Calculated properties

r2SCAN+rVV10 gives Mg2Ni3W (P4/mmm) a volume of the unit cell (Z = 1) of 79.56 Å³.
DFT-LDA gives Ti2CIn (P63/mmc) a volume of the unit cell of 114.1 Å³ and a number of formula units Z of 2.
WC predicts that C2SiZr (P3m1) has a volume of the unit cell (4 atoms) of 53.46 Å³.
MACE-MPA-0 (machine-learned potential) predicts that LaO4Sr (Cm) has a volume of the unit cell of 202.6 Å³ and a number of formula units Z of 2.
r2SCAN meta-GGA gives Al2PtRh (Fm-3m) a volume of the unit cell (Z = 4) of 220.7 Å³ and a volume per atom of 13.79 Å³.
r2SCAN+D3(BJ) gives In7P2As4Sb (R3m) a volume of the unit cell (hexagonal axes) of 1184 Å³ and a number of formula units Z of 3.
PET-MAD-S 1.6 (machine-learned potential) gives As2Cu2Ga4SSe3 (C2) a volume of the unit cell of 520.4 Å³ and a number of atoms in the cell of 24.
DFT (PBE) predicts that AlIn2N2Sb (Imm2) has a volume of the unit cell (Z = 2) of 234.3 Å³ and a volume per atom of 19.53 Å³.
r2SCAN+rVV10 gives Ag6AlNi (P4/mmm) a volume of the unit cell of 126.2 Å³ and a number of atoms in the cell of 8.
rev-vdW-DF2 gives HfSe6Te2W3 (P-6m2) a volume of the unit cell (Z = 1) of 271.9 Å³.
r2SCAN meta-GGA predicts that Al2C35OSi34 (Pmm2) has a volume of the unit cell of 748.1 Å³ and a number of atoms in the cell of 72.
r2SCANh gives Ag3PTe4 (Pmn2_1) a volume of the unit cell of 485.9 Å³, a number of atoms in the cell of 16 and a volume per atom of 30.37 Å³.
PET-OMat-S (machine-learned potential) gives Pt12Si3Ge (P-42m) a volume of the unit cell of 242.7 Å³ and a number of formula units Z of 1.
MACE-MPA-0 (machine-learned potential) predicts that CdGeIn2Se4 (I-42m) has a volume of the unit cell of 446.4 Å³ and a number of formula units Z of 2.
MACE-MPA-0 (machine-learned potential) gives O6Pb2RuZr (P4/mmm) a volume of the unit cell (Z = 1) of 139.8 Å³ and a volume per atom of 13.98 Å³.
r2SCAN meta-GGA gives GaMo4S8 (F-43m) a volume of the unit cell of 940.2 Å³ and a number of formula units Z of 4.
r2SCAN+rVV10 gives BiSbSe2Te (R3m) a volume of the unit cell (hexagonal axes, Z = 3) of 449.7 Å³.
TM predicts that fcc copper has a volume of the unit cell (4 atoms) of 45.08 Å³ and a volume per atom of 11.27 Å³.
HSE06 hybrid DFT predicts that AgCuHf2 (P4mm) has a volume of the unit cell of 73.48 Å³ and a number of formula units Z of 1.
rev-vdW-DF2 predicts that AgNCO (Pm) has a volume of the unit cell of 109.7 Å³, a number of atoms in the cell of 8 and a volume per atom of 13.71 Å³.
HSE06 hybrid DFT predicts that La3O3Sb (C2/m) has a volume of the unit cell (28 atoms) of 617.7 Å³ and a volume per atom of 22.06 Å³.
DFT (PBE) gives Al4SSe2Te (Cm) a volume of the unit cell (16 atoms) of 402.4 Å³.
HSE06 hybrid DFT predicts that AlBO6S (P1) has a volume of the unit cell of 130.3 Å³ and a number of atoms in the cell of 9.
r2SCAN+rVV10 gives AsNSr3 (Pnma) a volume of the unit cell of 520.6 Å³ and a number of atoms in the cell of 20.